L12 Pt<sub>3</sub>Fe | SCAN (remark: not the ground state) | total magnetic moment 4.67 μB per formula unit
B2O3 (P1) | r2SCAN+rVV10 | magnetic moment 0.00 μB per formula unit
CoRhTe<sub>2</sub>I<sub>2</sub> (Cm) | r2SCAN+rVV10 | net moment per formula unit 0.00 μB
MoCrSi<sub>2</sub> (P2<sub>1</sub>) | GGA-PBE (remark: doubtful; another spin order may be lower) | magnetic moment 1.31 μB per formula unit
K<sub>3</sub>FeAs<sub>2</sub>O<sub>8</sub> (C2/c) | r²SCAN (remark: another spin order may be lower) | total magnetic moment 5.00 μB per formula unit
YbCoNiSi<sub>2</sub> (F222) | GGA-PBEsol | net magnetisation per formula unit 0.10 μ_B
HfFe<sub>8</sub>Al<sub>4</sub> (I4/mmm) | r²SCAN | net magnetisation per formula unit 18.78 μ_B
MnFe<sub>7</sub> (Cmmm) | r²SCAN (remark: another spin order may be lower) | total spin moment 22.37 μB per formula unit
InVF<sub>4</sub> (C2/c) | r2SCAN+U | net magnetic moment 0.00 μB per formula unit
K<sub>2</sub>Nb<sub>3</sub>Cl<sub>9</sub> (C2/m) | HSEsol | total magnetic moment 0.00 μB per formula unit
B2 TiNi (Pm-3m) | r2SCAN0 | net moment 2.0 μB/formula unit
V<sub>2</sub>PAsS<sub>6</sub> (Cm) | WC (remark: another spin order may be lower) | M<sub>tot</sub> 4.0 μB per formula unit
Sr<sub>2</sub>MgWO<sub>6</sub> (I4/m) | GGA-PBE | total magnetic moment per formula unit 0.00 μB
Fe2HgP2O8 (Fddd) | PBE+U | magnetic moment 0.00 μB per formula unit
Sr<sub>2</sub>PoTe (P4/nmm) | r²SCAN | M<sub>tot</sub> 0.00 μB per formula unit
Cr5Ga (P-3m1) | r²SCAN | net magnetic moment 3.0 μB/formula unit
AmP<sub>3</sub>O<sub>9</sub> (C222<sub>1</sub>) | r²SCAN | M<sub>tot</sub> 0.00 μB per formula unit
Ti<sub>5</sub>Al<sub>2</sub>C<sub>2</sub>N (R-3m) | r²SCAN | net magnetisation per formula unit 0.00 μ_B
MnPdNi4 (P-1) | r²SCAN (remark: another spin order may be lower) | net magnetisation per formula unit 6.91 μ_B
MnAs<sub>2</sub> (Pnnm) | DFT-LDA (remark: other calculations of this phase find no net moment) | total spin moment per formula unit 1.00 μB
Sc<sub>2</sub>MgB<sub>4</sub>N (R-3m) | r²SCAN | net magnetisation per formula unit 0.00 μ_B
TiS5 (Cmcm) | rev-vdW-DF2 | total spin moment 0.00 μB per formula unit
TaOs (Pm-3m) | GGA-PBE | total spin moment 0.00 μB per formula unit
Li<sub>4</sub>PdH<sub>4</sub> (I4/mmm) | r²SCAN | net moment 0.00 μB/formula unit